Calculated properties

## tetragonal HfSi<sub>3</sub>C<sub>4</sub> (P-4m2)
AK13 results
average electron effective mass: 0.40 m_e

## orthorhombic ordered Cs<sub>0.75</sub>K<sub>0.25</sub>S (Immm)
r²SCAN+rVV10 results
average electron effective mass: 0.69 m_e

## monoclinic digallium pentatelluride (C2/m)
r²SCAN, over all directions results
average electron effective mass: 0.75 m_e

## hexagonal KBrF<sub>2</sub> (P6<sub>3</sub>/mmc)
DFT (LDA) results
average electron effective mass: 0.95 m_e

## monoclinic MgCdHgS<sub>3</sub> (Cm)
DFT (r2SCAN) results
average electron effective mass: 0.18 m_e

## orthorhombic MgMn<sub>2</sub>Hg<sub>2</sub>Te<sub>5</sub> (Imm2)
r²SCAN+rVV10 results
remark: not the ground state
average electron effective mass: 0.11 m_e

## triclinic C<sub>16</sub>H<sub>14</sub>F<sub>3</sub>NO<sub>3</sub> (P-1)
r²SCAN+rVV10 results
average electron effective mass: 3.90 m_e

## monoclinic BaZnMn<sub>2</sub>F<sub>8</sub> (P2/m)
r²SCAN+U results
average electron effective mass: 0.53 m_e